Simulation summary

Within r2SCAN with HSE06 band edges, a selenium substitutional on arsenic (Se(As)) in Ca4AsPO (I4mm, #107) (in the growth that favours it most) is found to have a formation energy in the +1 charge state with the Fermi level at the valence band maximum of -1.28 eV and a formation energy in the 0 charge state with the Fermi level at the valence band maximum of 0.74 eV.
K2H4TeO6 (C2/c) was studied in r2SCAN+rVV10 (remark: has imaginary modes; without LO-TO splitting), where its highest optical phonon frequency at Γ equals 3273 1/cm.
Ni5Pt2Cu2 (C2/m, #12) was studied in r2SCAN, where its m(Pt) equals 0.27 μ_B and its m(Cu) equals 0.03 μ_B.
Rb2Ga2O(OH)6 (Aea2, #41) was studied in r2SCAN, where its calculated band gap equals 4.51 eV.
NaLi2CuBr4 (I-42m, #121) was studied in r2SCAN+rVV10, where its electron effective mass m* equals 0.36 m_e.
MnScIrO6 (P-31c, #163) (at 600 K) was studied in r2SCAN+U (remark: metallic, and in good metals electrons carry most of the heat; the lattice part leaves out scattering by electrons, so may be too high), where its lattice thermal conductivity κL of an individual 100 nm crystallite along the a axis equals 3.1 W/(m K), its b-axis lattice thermal conductivity of a single 100 nm grain equals 3.1 W/(m K) and its c-axis lattice thermal conductivity of a single 100 nm grain equals 2.8 W/(m K).
Ba2ZrTiS6 (R-3m, #166) was studied in r2SCAN shifted to the HSE06 gap, where its no(589 nm) equals 3.08 and its refractive index nc at 589 nm equals 3.43.
Within r2SCAN, the (11-20) surface of CaY3 (P-6m2) (3.6 Å film) (remark: doubtful: the cells may differ in a second way, such as a distortion that only some of them made, so their differences needn't come from the stated change) is found to have a work function φ of 2.72 eV.
CaSc2In3 (P4/mmm, #123) was studied in r2SCAN, where its elastic modulus c11 equals 67.9 GPa, its elastic modulus c12 equals 48.2 GPa, its elastic modulus c13 equals 51.8 GPa, its elastic modulus c33 equals 69.4 GPa, its elastic modulus c44 equals 50.5 GPa and its elastic modulus c66 equals 53.5 GPa.
Within r2SCAN shifted to the HSE06 gap, CdZnSeS (P3m1, #156) is found to have a no(589 nm) of 2.51 and a refractive index nc at 589 nm of 2.66.
Within r2SCAN, TiGaAl4 (Cmc21, #36) is found to have a reflectance at 450 nm of 64 %, a reflectance at 550 nm of 63 %, a reflectance at 633 nm of 63 % and a reflectance at 650 nm of 64 %.
Within r2SCAN+rVV10, C16H4N4Cl4 (P-1, #2) is found to have an elastic modulus c24 of 19.8 GPa, an elastic modulus c25 of 8.5 GPa, an elastic modulus c26 of 9.2 GPa, an elastic modulus c34 of 7.9 GPa, an elastic modulus c35 of 0.4 GPa and an elastic modulus c36 of 2.5 GPa.
TiTaWMo (Pm, #6) was studied in LDA, where its DOS within ~0.2 eV of EF equals 1.010 states/eV per atom and its ⟨vF⟩ equals 4.113 10⁵ m/s.
Within HSE06, the tellurium vacancy (V(Te)) in Li8N2Te (I41md, #109) is found to have a charge-state transition level (+1/+2) referenced to the VBM of 0.91 eV, a charge-state transition level (+1/+2) under the CBM of 2.48 eV, a charge-state transition level (0/+1) referenced to the VBM of 1.54 eV and a charge-state transition level (0/+1) under the CBM of 1.85 eV.
RhCu2Al7 (P4/mnc, #128) was studied in r2SCAN, where its DOS at EF equals 0.23 per eV per atom.
UMg3Ni8(10-11) surface (R3m, #160) was studied in r2SCAN, where its surface energy σ equals 1.84 J m-2.
Within PBEsol+D3(BJ), Na3SbS4 (I-43m) is found to have a calculated lowest direct band-gap energy E_dir of 1.796 eV.
Within r2SCAN, bismuth(III) oxide (R3, #146) is found to have a calculated minimum vertical gap between the valence and conduction bands of 3.03 eV. In experiments on Bi2O3 (β, tetragonal, P-421c), the band gap is 2.58 eV.
Within HSE06, NiNpSn2O8 (Cmmm) is found to have a maximum absolute local magnetic moment on Ni (atomic-sphere integration) of 1.73 μ_B and a maximum absolute local magnetic moment on Np (atomic-sphere integration) of 1.02 μ_B.
A bromine substitutional on fluorine (Br(F)) (2-fold site) in ytterbium trifluoride (Pnma, #62) (1 in 24) was studied in r2SCAN, where its ΔE_sub equals 5.06 eV.
Within r2SCAN, NdPd4As2 (P42/mnm, #136) is found to have a compression modulus of 141 GPa.
Within r2SCAN, MnFeCoGe (F-43m, #216) is found to have a Re(ε) at 633 nm of 13 and an imaginary part of the dielectric constant at a wavelength of 633 nm of 16.
CeAm3O8 (R-3m, #166) was studied in r2SCAN, where its total spin magnetization with SOC equals 14.51 μB per formula unit.
Within r2SCAN+U, RbCoVF6 (C2/c, #15) is found to have a ΔEf of -2.92 eV/atom.
a-Sn0.69Zn0.31O1.69 was studied in r2SCAN+rVV10 (remark: a learned potential made the glass), where its average Born dynamical charge of oxygen equals -2.06 e, its average Born dynamical charge of tin equals 4.06 e and its average Born dynamical charge of zinc equals 2.20 e.
Within HSE06, Hg4Se3S (P3221) is found to have a calculated band gap of 1.60 eV.
Ba2LuRuO6 (Fm-3m, #225) was studied in r2SCAN, where its ⟨q_Bader⟩(Ba) equals 1.58 e, its ⟨q_Bader⟩(Lu) equals 2.17 e, its ⟨q_Bader⟩(Ru) equals 2.13 e and its ⟨q_Bader⟩(O) equals -1.24 e.
USnTe4 (Cmc21, #36) was studied in r2SCAN+rVV10, where its ΔEf equals -0.61 eV/atom.
Within r2SCAN, ZrCrSi (P4/nmm, #129) is found to have a cell volume per atom of 16.6 Å³ per atom.
full-Heusler Sr2AuBi was studied in r2SCAN+rVV10 and r2SCAN, where its averaged LO-phonon energy ELO equals 15 meV.
Within PBEsol, ScLi2Sb (P4/mmm, #123) is found to have a Debye temperature from elastic constants of 384.9 K.
Cl substituting for S (site 1 of 4) in TiMo3S4Se4 (P3m1) (1 in 16) was studied in HSE06+D3(BJ), where its ΔE_sub equals 1.42 eV.